According to DFT (r2SCAN), trigonal HfNa₂P₂ (P3̄m1) has a weighted surface energy γ̄ (Wulff shape) of 0.26 J/m2, a fraction of the Wulff shape covered by the predominant {hkl} family of 57 %, a flatness of the Wulff construction of 2.8, an elongation of the crystal's equilibrium form of 1, an equilibrium crystal shape (ECS) sphericity Ψ of 0.75 and a formation energy E_f of 5 nm NPs of -0.723 eV per atom. According to DFT-PBEsol, cubic GaO₆Sc₃ (Ia3̄) has a weighted surface energy γ̄ (Wulff shape) of 0.95 J/m2, a fraction of the Wulff shape covered by the predominant {hkl} family of 100 %, a flatness of the Wulff construction of 1, an elongation of the crystal's equilibrium form of 1, an equilibrium crystal shape (ECS) sphericity Ψ of 0.85 and a formation energy E_f of 5 nm NPs of -3.081 eV per atom. According to DFT (r2SCAN), orthorhombic Ta (Pnma) has a weighted surface energy γ̄ (Wulff shape) of 2.65 J/m2, a fraction of the Wulff shape covered by the predominant {hkl} family of 21 %, a flatness of the Wulff construction of 1, an elongation of the crystal's equilibrium form of 1, an equilibrium crystal shape (ECS) sphericity Ψ of 0.96 and a formation energy E_f of 5 nm NPs of 0.411 eV per atom. In experiments on Ta (phase not stated), the mean surface energy is 2.5 J/m² (at melting point). According to DFT (r2SCAN), orthorhombic B₄HfPbTa₂V (Immm) has a weighted surface energy γ̄ (Wulff shape) of 0.47 J/m2, a fraction of the Wulff shape covered by the predominant {hkl} family of 87 %, a flatness of the Wulff construction of 11.63, an elongation of the crystal's equilibrium form of 1.2 and an equilibrium crystal shape (ECS) sphericity Ψ of 0.39. At the r2SCAN+rVV10 level, Er2CoGe6 (Cmce) shows a weighted surface energy γ̄ (Wulff shape) of 1.51 J/m2, a fraction of the Wulff shape covered by the predominant {hkl} family of 23 %, a flatness of the Wulff construction of 1.05, an elongation of the crystal's equilibrium form of 1.03, an equilibrium crystal shape (ECS) sphericity Ψ of 0.95 and a formation energy E_f of 5 nm NPs of -0.337 eV per atom. At the r2SCAN+rVV10 level, zinc-blende HgSe shows a weighted surface energy γ̄ (Wulff shape) of 0.28 J/m2, a fraction of the Wulff shape covered by the predominant {hkl} family of 54 %, a flatness of the Wulff construction of 1, an elongation of the crystal's equilibrium form of 1, an equilibrium crystal shape (ECS) sphericity Ψ of 0.94 and a formation energy E_f of 5 nm NPs of -0.164 eV per atom. At the DFT (r2SCAN) level, tetragonal Nb₂TaW₂ (I4/mmm) shows a weighted surface energy γ̄ (Wulff shape) of 2.863 J/m2, a flatness of the Wulff construction of 1.12, an elongation of the crystal's equilibrium form of 1, an equilibrium crystal shape (ECS) sphericity Ψ of 0.95 and a formation energy E_f of 5 nm NPs of 0.325 eV per atom. At the DFT (r2SCAN) level, trigonal AlIn₂Pt₂ (P3̄m1) shows a weighted surface energy γ̄ (Wulff shape) of 1.13 J/m2, a fraction of the Wulff shape covered by the predominant {hkl} family of 30 %, a flatness of the Wulff construction of 1.06, an elongation of the crystal's equilibrium form of 1, an equilibrium crystal shape (ECS) sphericity Ψ of 0.95 and a formation energy E_f of 5 nm NPs of -0.569 eV per atom.